Simulation summary

Q: What does r²SCAN give for NaAcBe₂H₈ (space group No. 147)?
A: The cell volume V is 140.2 Å³ and the number of formula units Z is 1.

Q: What does r²SCAN give for Sn₃P₄ (space group No. 215)?
A: The conventional cell volume (Z = 1) is 177.6 Å³.

Task: estimate the r²SCAN result for Cs₆LiTl₅Sn₇ (space group No. 1).
Answer: unit-cell volume (Z = 1) 776.7 Å³

Q: What does r²SCAN give for Ti₃Si₂ (space group No. 194)?
A: The conventional cell volume (50 atoms) is 759.0 Å³.